First-principles data

crystal	space group	method	result
NbW	Pm3̄m, No. 221	DFT (LDA)	cell volume 32.44 Å³; number of formula units Z 1
Sc3BSn	R-3m	DFT-r2SCAN	cell volume (hexagonal axes, Z = 3) 302.3 Å³; volume per atom 20.15 Å³
Co₂As	P4/nmm, No. 129	PET-OMat-S (machine-learned potential)	cell volume V 74.02 Å³; number of atoms in the cell 6
2H delafossite AgAlO₂	-	DFT-PBEsol	unit-cell volume (Z = 2) 87.65 Å³
SrMgZn2Ge2	P-3m1	r2SCAN+rVV10	unit cell volume (Z = 1) 122.9 Å³
AgInS₂	Pmn2₁, No. 31	DFT-r2SCAN	unit-cell volume 199.5 Å³; number of atoms in the cell 8; volume per atom 24.94 Å³
Li₃Cu₃P₂S₈	P1, No. 1	DFT-r2SCAN	cell volume V 291.2 Å³; number of formula units Z 1
TiTa₃Zr₂N₆	R32, No. 155	DFT-HSE06	unit cell volume (hexagonal axes) 386.2 Å³; number of atoms in the cell 36
PaBO₄	I4₁/a, No. 88	r2SCAN+rVV10	cell volume (24 atoms) 237.6 Å³
MnSc₂S₂Se₂	P1, No. 1	DFT-HSE06	volume of the unit cell (7 atoms) 194.7 Å³
defect chalcopyrite CdAl2Te4	I-4	DFT-PBE	unit cell volume (14 atoms) 471.4 Å³
InGaSe₂Te	R3m, No. 160	PBE+D3(BJ)	unit cell volume (hexagonal axes) 369.0 Å³; number of atoms in the cell 15
PtCu	Pm3̄m, No. 221	EAM (force field)	unit cell volume (2 atoms) 24.92 Å³
CaGa₂Ge	P4/mmm, No. 123	PET-MAD-S 1.6 (machine-learned potential)	unit cell volume (4 atoms) 79.21 Å³
Zn₂GaPN₄	I4̄, No. 82	PET-MAD-S 1.6 (machine-learned potential)	unit cell volume (Z = 2) 169.4 Å³; volume per atom 10.59 Å³
Rb₂ThBr₂I₄	C2/m, No. 12	PET-MAD-S 1.6 (machine-learned potential)	unit cell volume 799.8 Å³; number of formula units Z 2